First-principles data

Task: estimate the r2SCAN+rVV10 result for Ba₃Ca₃As₄P₂ (P-62m, #189).
Answer: volume of the conventional unit cell 363.1 Å³ and number of atoms in the cell 12

Task: estimate the r2SCAN+rVV10 result for Cs₈Au₈RuI₁₅Br₈ (P1, #1).
Answer: volume of the unit cell (40 atoms) 1530 Å³

Task: estimate the r2SCAN result for Ti₂CuSi₂ (P4/mbm, #127).
Answer: unit cell volume (10 atoms) 141.6 Å³

Task: estimate the HSEsol result for HgGaAlSeTe₃ (P1, #1).
Answer: unit-cell volume (7 atoms) 209.4 Å³ and volume per atom 29.92 Å³

Q: What does PET-OMat-S (machine-learned potential) give for Fe₂Ga₃ (P-3m1, #164)?
A: The cell volume (Z = 1) is 74.33 Å³.

Q: What does HSE06 give for BaPbCl₄ (P4/mmm, #123)?
A: The unit cell volume (6 atoms) is 184.8 Å³.

Task: estimate the PET-MAD-S 1.6 (machine-learned potential) result for Ir₃Si (I4/mcm, #140).
Answer: volume of the unit cell 219.3 Å³ and number of formula units Z 4

Task: estimate the PET-MAD-S 1.6 (machine-learned potential) result for In₂GaNAs₂ (Imm2, #44).
Answer: cell volume V (12 atoms) 260.0 Å³

Q: What does LDA give for In4Se3S (P3m1)?
A: The unit-cell volume is 218.8 Å³ and the number of formula units Z is 1.

Task: estimate the r2SCAN result for Zn₂In(BO₃)Cl₂ (R3, #146).
Answer: cell volume V (hexagonal axes) 591.0 Å³, number of atoms in the cell 27 and volume per atom 21.89 Å³

Task: estimate the PBEsol result for zircon-type LuVO4 (I41/amd).
Answer: volume of the unit cell 303.2 Å³ and number of formula units Z 4

Q: What does PBE give for Y4Hf3O12 (P-1)?
A: The unit cell volume (19 atoms) is 254.4 Å³.

Task: estimate the PBE result for K3SbS4 (Cmc21).
Answer: unit cell volume 979.0 Å³ and number of formula units Z 4

Q: What does MACE-MPA-0 (machine-learned potential) give for Ba2IrAl (R3m)?
A: The unit cell volume (hexagonal axes, Z = 3) is 472.0 Å³ and the volume per atom is 39.34 Å³.

Q: What does r2SCAN+rVV10 give for CoAs (P63/mmc)?
A: The volume of the unit cell (Z = 2) is 53.40 Å³ and the volume per atom is 13.35 Å³.

Task: estimate the GFN1-xTB (tight binding) result for InAl₅P₆ (Pmm2, #25).
Answer: unit-cell volume 267.8 Å³ and number of atoms in the cell 12

Q: What does r2SCAN give for MnNiP₆ (C2/m, #12)?
A: The volume of the unit cell (Z = 4) is 477.1 Å³ and the volume per atom is 14.91 Å³.

Task: estimate the HSE06 result for HfTi2N (Cmmm).
Answer: volume of the unit cell 118.0 Å³ and number of atoms in the cell 8

Task: estimate the PBE result for Zr₄CoAu (I422, #97).
Answer: unit cell volume (12 atoms) 237.8 Å³ and volume per atom 19.82 Å³

Task: estimate the HSE06 result for ZrRuCoMg (F-43m) (remark: doubtful: a missing or small moment may come from starting with too little spin, or none).
Answer: unit cell volume (Z = 4) 243.2 Å³

Q: What does r2SCAN give for LiMgVO4 (Cmcm)?
A: The unit cell volume (Z = 4) is 299.6 Å³ and the volume per atom is 10.70 Å³.

Q: What does SCAN+rVV10 give for CdSn₂I₆ (C2/m, #12)?
A: The unit-cell volume (Z = 2) is 712.6 Å³.

Q: What does BLYP give for KBaP (F-43m, #216)?
A: The conventional cell volume is 475.2 Å³, the number of atoms in the cell is 12 and the volume per atom is 39.60 Å³.

Q: What does MACE-MPA-0 (machine-learned potential) give for Ca₂IrGaN (P4/mmm, #123)?
A: The volume of the unit cell is 97.92 Å³, the number of formula units Z is 1 and the volume per atom is 19.58 Å³.

Q: What does r2SCAN+rVV10 give for Na₁₀H(CH₃)(CN₂)₄ (P-1, #2)?
A: The conventional cell volume (54 atoms) is 652.3 Å³.

Q: What does SevenNet-0 (machine-learned potential) give for Ca₃InO (Pm-3m, #221)?
A: The cell volume V is 115.4 Å³ and the number of formula units Z is 1.

Q: What does PBEsol give for NaCl-type TlBr?
A: The conventional cell volume is 281.9 Å³, the number of formula units Z is 4 and the volume per atom is 35.23 Å³.

Q: What does r2SCAN give for TiFeCoGe (F-43m, #216)?
A: The unit cell volume (16 atoms) is 195.7 Å³.

Task: estimate the MS1 result for AlSb (Pa-3, #205).
Answer: unit cell volume 433.2 Å³ and number of formula units Z 8

Q: What does MACE-MPA-0 (machine-learned potential) give for Cu₃S₂ (R32, #155)?
A: The conventional cell volume (hexagonal axes, 15 atoms) is 234.1 Å³.

Q: What does SevenNet-0 (machine-learned potential) give for ScKF₄ (P4/mmm, #123)?
A: The cell volume V (6 atoms) is 83.50 Å³ and the volume per atom is 13.92 Å³.

Q: What does PET-OMat-S (machine-learned potential) give for La₂Pt₂SbP (P3m1, #156)?
A: The conventional cell volume is 141.6 Å³ and the number of atoms in the cell is 6.